Simulation summary

NbAl3 (space group P4/mmm) by HISS → conventional cell volume 66.15 Å³, number of atoms in the cell 4
gallium phosphide (space group Pa3̄) by PBEsol → conventional cell volume 294.2 Å³, number of formula units Z 8, volume per atom 18.38 Å³
MnTi₅Sb₂O₁₆ (space group Pmmm) by r²SCAN+U → conventional cell volume (24 atoms) 261.1 Å³
Rb₂TeO₂F₄ (space group C2/m) by PBEsol → conventional cell volume 307.1 Å³, number of atoms in the cell 18
indium tantalate (space group C2/m) by r2SCAN → conventional cell volume (24 atoms) 343.6 Å³
Li2Ba2SrCaSi2N6 (space group C2/c) by r2SCAN → conventional cell volume 1655 Å³, number of formula units Z 8
CrTiHfN₃ (space group Imm2) by r2SCAN → conventional cell volume (Z = 2) 122.1 Å³
PdPt₂Ni₃Ge₂Si (space group Pm) by PET-OMat-S (machine-learned potential) → conventional cell volume (Z = 1) 123.6 Å³
rhodium (space group Fm3̄m) by PBE → conventional cell volume (4 atoms) 56.16 Å³
VNi (space group P4/mmm) by LDA → conventional cell volume 22.24 Å³, number of atoms in the cell 2
Co₂Pd₂Cu (space group P4₁2₁2) by r2SCAN → conventional cell volume (Z = 4) 256.2 Å³
Ta₇Nb₂Au₄C₆ (space group P2/m) by r2SCAN → conventional cell volume (Z = 2) 529.0 Å³
TiTaWGa (space group P4/nmm) by r2SCAN → conventional cell volume (Z = 2) 131.4 Å³
BeZn₂TeSe₂ (space group Cm) by PBE0+SOC → conventional cell volume 548.6 Å³, number of formula units Z 4
Tl₂Bi₅O₁₂ (space group P1̄) by r2SCAN → conventional cell volume (19 atoms) 284.6 Å³
SrAu₃Ga₄ (space group P4/mmm) by r2SCAN → conventional cell volume 165.2 Å³, number of formula units Z 1